monoclinic tin dioxide (P2_1, no. 4) was studied in HISS (remark: doubtful), where its unit cell volume (12 atoms) equals 290.5 Å³.

tetragonal Ca2Ni4AgP3 (P-4m2, no. 115) was studied in hybrid DFT (HSE06), where its conventional cell volume equals 150.9 Å³, its number of atoms in the cell equals 10 and its volume per atom equals 15.09 Å³.

Within r2SCAN+rVV10, triclinic selenium disulfide (P1, no. 1) is found to have a conventional cell volume of 169.1 Å³ and a number of atoms in the cell of 6.

Within PET-MAD-S 1.6 (machine-learned potential), monoclinic Ge7Si5 (Pm, no. 6) is found to have a cell volume of 259.7 Å³, a number of formula units Z of 1 and a volume per atom of 21.64 Å³.

Within PET-OMAD-S (machine-learned potential), rhombohedral MgCdSe2 (R-3m, no. 166) is found to have a cell volume V (hexagonal axes) of 256.4 Å³, a number of formula units Z of 3 and a volume per atom of 21.37 Å³.

rhombohedral Ba2NF (R-3m, no. 166) was studied in DFT (LDA), where its unit cell volume (hexagonal axes, Z = 3) equals 258.8 Å³.

Within DFT (PBE), Cd4P6ICl (C2) is found to have a volume of the conventional unit cell of 577.4 Å³ and a number of atoms in the cell of 24.

Within r2SCAN+D3(BJ), WSI4 (P-1) is found to have a cell volume V (12 atoms) of 416.3 Å³.

wurtzite cadmium oxide was studied in PW91, where its cell volume equals 67.82 Å³, its number of atoms in the cell equals 4 and its volume per atom equals 16.95 Å³.

monoclinic GaSiSn2Bi2 (Pm, no. 6) was studied in DFT (PBEsol), where its conventional cell volume equals 146.9 Å³ and its number of atoms in the cell equals 6.

Within r2SCAN+rVV10, TaCu5 (C2/m) is found to have a conventional cell volume (12 atoms) of 150.1 Å³.

tetragonal Rh4Zn3Sb (I4/mmm, no. 139) was studied in DFT (r2SCAN), where its unit-cell volume equals 225.9 Å³ and its number of formula units Z equals 2.

KGeSb (P63mc) was studied in HISS, where its volume of the conventional unit cell (Z = 2) equals 191.6 Å³ and its volume per atom equals 31.94 Å³.

monoclinic Sc6Sb3AsSe2 (C2/m, no. 12) was studied in DFT (PBEsol), where its unit cell volume (24 atoms) equals 527.7 Å³.

Within r2SCAN0, cubic Mg31MnO32 (Pm-3m, no. 221) is found to have a cell volume V of 586.2 Å³, a number of atoms in the cell of 64 and a volume per atom of 9.160 Å³.

trigonal VSiC2 (P3m1, no. 156) was studied in AM05, where its conventional cell volume equals 86.91 Å³ and its number of formula units Z equals 2.

Within DFT (r2SCAN), monoclinic ScRhP (P2_1/m, no. 11) is found to have a cell volume V of 271.8 Å³, a number of formula units Z of 6 and a volume per atom of 15.10 Å³.

orthorhombic SrAlH4Cl (Pmmn, no. 59) was studied in DFT (PBE), where its cell volume (14 atoms) equals 206.5 Å³.

cubic Sr2TiSnO6 (Fm-3m, no. 225) was studied in MACE-MPA-0+D3(BJ) (machine-learned potential), where its volume of the unit cell equals 509.7 Å³, its number of formula units Z equals 4 and its volume per atom equals 12.74 Å³.

Within DFT (r2SCAN), tetragonal HfCuGa2 (P4/mmm, no. 123) is found to have a unit cell volume of 62.48 Å³, a number of atoms in the cell of 4 and a volume per atom of 15.62 Å³.

Within PET-MAD-S 1.6 (machine-learned potential), monoclinic ZrHfGe2Si2 (C2, no. 5) is found to have a cell volume V of 205.9 Å³, a number of atoms in the cell of 12 and a volume per atom of 17.16 Å³.

Ni2In-type MnFeGe (P63/mmc) was studied in DFT (PBEsol), where its unit cell volume (6 atoms) equals 70.74 Å³.

rhombohedral Pd3Te2 (R32, no. 155) was studied in revTPSS, where its cell volume V (hexagonal axes, 15 atoms) equals 311.2 Å³ and its volume per atom equals 20.75 Å³.

Within HSEsol, orthorhombic Ta5W (Cmmm, no. 65) is found to have a volume of the unit cell (12 atoms) of 207.5 Å³ and a volume per atom of 17.30 Å³.

rhombohedral Hf2Zr2Mn6InGa (R-3m, no. 166) was studied in DFT (r2SCAN), where its cell volume V (hexagonal axes) equals 624.2 Å³, its number of atoms in the cell equals 36 and its volume per atom equals 17.34 Å³.

monoclinic Mg10Ag12CdPb (C2/m, no. 12) was studied in PET-OMat-S (machine-learned potential), where its unit cell volume (48 atoms) equals 915.3 Å³ and its volume per atom equals 19.07 Å³.

Within SevenNet-0+D3(BJ) (machine-learned potential), monoclinic C10H2Cl2O2S2 (C2/c, no. 15) (remark: doubtful: it relaxed to a cell whose proportions differ from the given one's by over 8%) is found to have a conventional cell volume of 2036 Å³ and a number of formula units Z of 8.

tetragonal NaAgIn2Te4 (I-42m, no. 121) was studied in DFT (LDA), where its cell volume V equals 549.7 Å³ and its number of formula units Z equals 2.

monoclinic Pt5In (C2/m, no. 12) was studied in DFT (PBEsol), where its conventional cell volume (12 atoms) equals 187.8 Å³ and its volume per atom equals 15.65 Å³.

monoclinic FePd3B4 (Pm, no. 6) was studied in PET-OMat-S (machine-learned potential), where its unit cell volume (Z = 1) equals 79.91 Å³.

Within MACE-MPA-0 (machine-learned potential), trigonal Ga5Sb3N6As2 (P3m1, no. 156) is found to have a cell volume V (Z = 1) of 266.4 Å³ and a volume per atom of 16.65 Å³.

tetragonal Hf2SnSiO8 (I-4m2, no. 119) was studied in DFT (LDA), where its cell volume V equals 278.0 Å³, its number of formula units Z equals 2 and its volume per atom equals 11.58 Å³.